Calculations on LaSb2O4Br (P4/mmm) with MACE-MPA-0 (machine-learned potential) yield an atomic volume of 17.5 Å³ per atom.
Calculations on TmWO₄Cl (P-1, #2) with r2SCAN yield a 1D u_rms(Tm) at 0 K of 0.032 Å, a 1D u_rms(W) at 0 K of 0.030 Å, a 1D u_rms(O) at 0 K of 0.063 Å and a 1D u_rms(Cl) at 0 K of 0.059 Å.